First-principles data

Ga8BiAs7 [F-43m, no. 216], (110) surface plane, outermost layer Ga, subsurface Ga2As4, from the bulk band edges; r²SCAN; surface ionization potential (IP): 4.80 eV
Cu3Nb7O19 [P63/m], (10-10) surface; r²SCAN; surface ionization potential (IP): 6.57 eV
SrZrSe3 [Pnma], (010) surface, 5.9 Å film; N12; surface ionization potential (IP): 5.56 eV
CuFeO3 [R-3, no. 148], (10-11) surface plane, outermost layer O, subsurface Cu, O and Fe, from the bulk band edges; HSE; surface ionization potential (IP): 7.23 eV
BaTeSe3 [Pnma], (011) surface, ending in half a plane of Te over Se, from the bulk band edges; r2SCAN+rVV10; surface ionization potential (IP): 5.44 eV
GaAl2P3 [Cmc2_1, no. 36], (110) surface plane, film thickness 7.6 Å; DFT-LDA; surface ionization potential (IP): 5.72 eV
VNbO4 [P2/c, no. 13], (001) surface plane, film thickness 10.0 Å; r²SCAN; surface ionization potential (IP): 5.05 eV
YScO3 [Ibca], (111) surface, ending in O over 2 O, from the bulk band edges; HSE; surface ionization potential (IP): 6.96 eV
Zn3Mo2O9 [P2_1/m, no. 11], (100) surface plane, outermost layer O, subsurface Mo, from the bulk band edges; r²SCAN; surface ionization potential (IP): 7.77 eV
Mg(H2SO4)2(HSO4)2 [P2_1/c, no. 14], (001) surface plane, outermost layer O, subsurface H (out of HO2), 2 O (out of HO2), H (out of HO), O, a half layer of S, O (out of HO), O, H (out of HO2), 2 O (out of HO2) and Mg, from the bulk band edges; r2SCAN+rVV10; surface ionization potential (IP): 9.26 eV
huntite-type NdFe3(BO3)4, (11-23) surface plane, outermost layer O, subsurface a half layer of O, Nd, a half layer of B, a half layer of O, O, BO, a half layer of Fe and O, from the bulk band edges; r2SCAN+U (remark: 4f levels left out); surface ionization potential (IP): 6.81 eV
SiP, freestanding sheet, two monolayers in the same orientation, phosphorus above silicon; DFT-LDA; ionization potential (IP): 5.52 eV
TiSnPt2Se8 [Cm, no. 8], freestanding sheet, 1 layer thick; r²SCAN; surface ionization potential (IP): 5.58 eV
stannite-type Cu2HgSiTe4, (101) surface plane, outermost layer a half layer of Hg, subsurface Te, from the bulk band edges; HSE; surface ionization potential (IP): 4.91 eV
MgP2 [P4_32_12, no. 96], (001) surface plane, outermost layer Mg, subsurface P, from the bulk band edges; HSE; surface ionization potential (IP): 5.05 eV
LaYSc2O6 [Pmn2_1, no. 31], (010) surface plane, film thickness 11.5 Å; r2SCAN+D3(BJ)-ATM; surface ionization potential (IP): 5.80 eV
Zn2Ti3O8 [C2/m, no. 12], (100) surface plane, outermost layer Zn, subsurface 4 O, from the bulk band edges; HSE; surface ionization potential (IP): 7.62 eV
ZnIn2GeN4 [I-42m, no. 121], (102) surface plane; r2SCAN+rVV10; surface ionization potential (IP): 5.30 eV
HfZnGa5P7 [C222], (101) surface; r²SCAN; surface ionization potential (IP): 5.43 eV
DyPtSb [F-43m], (311) surface, ending in Dy over Sb, from the bulk band edges; r²SCAN (remark: 4f levels left out); surface ionization potential (IP): 2.78 eV
PbFCl-type NdSF, (100) surface plane, outermost layer NdSF, subsurface NdSF, from the bulk band edges; r²SCAN (remark: 4f levels left out); surface ionization potential (IP): 5.73 eV
Cs2SiH6 [P-3m1, no. 164], (11-20) surface plane, film thickness 11.5 Å; EV93; surface ionization potential (IP): 3.57 eV
Na6WN4 [P42/nmc], (101) surface; r²SCAN; surface ionization potential (IP): 2.69 eV
La3Gd5O12 [I2_12_12_1, no. 24], (101) surface plane, outermost layer GdO, subsurface O and Gd2O2, from the bulk band edges; HSE; surface ionization potential (IP): 5.51 eV